Simulation summary

According to hybrid DFT (HSE06), triclinic C12H11CdN5O6 [P-1, #2] has a theoretical energy band gap of 4.47 eV.
According to hybrid DFT (HSE06), trigonal MoZr2C3 [P3m1, #156] has a theoretical energy band gap of 0.00 eV.
According to DFT (r2SCAN), monoclinic K2NiNp3O12 [C2/m, #12] has a theoretical energy band gap of 0.66 eV.
At the r2SCAN0 level, monoclinic Au2ZnSnSe3S [Cm, #8] shows a theoretical energy band gap of 1.38 eV.
At the DFT (PBEsol) level, monoclinic Mg4NiPtS8 [C2/m, #12] (+1.6% strain along [100], no Poisson relaxation) shows a theoretical energy band gap of 0.00 eV.
At the GW (G0W0@r2SCAN) level, orthorhombic Ag3TaSe2Te2 [Cmm2, #35] shows a theoretical energy band gap of 2.36 eV.
At the DD-RSH-CAM level, MgHgO2 [R-3m] (+1% uniaxial strain along [1-100]) shows a theoretical energy band gap of 4.22 eV.
According to r2SCAN+rVV10, monoclinic TiCl4 (titanic chloride) [P2_1/c, #14] has a theoretical energy band gap of 3.61 eV.
According to r2SCAN+rVV10, orthorhombic Tl2BaPaCl8 [Pmmm, #47] has a theoretical energy band gap of 0.93 eV.
At the mBEEF level, trigonal Mg2Y3Tl [P-3m1, #164] shows a theoretical energy band gap of 0.00 eV.
According to hybrid DFT (HSE06), orthorhombic KAgF3 (potassium silver trifluoride) [Pnma, #62] has a theoretical energy band gap of 2.07 eV.
At the hybrid DFT (HSE06) level, triclinic ReTcS4 [P-1, #2] shows a theoretical energy band gap of 1.55 eV.
According to DFT (r2SCAN), Tl2(IO3)3 [P-1] has a theoretical energy band gap of 2.27 eV.
According to vdW-DF3-opt1, orthorhombic PdPtAg2 [F222, #22] has a theoretical energy band gap of 0.00 eV.
At the hybrid DFT (HSE06) level, La3N2 [P-3m1] shows a theoretical energy band gap of 0.00 eV.
At the hybrid DFT (HSE06) level, CrSbSe [P213] shows a theoretical energy band gap of 0.96 eV.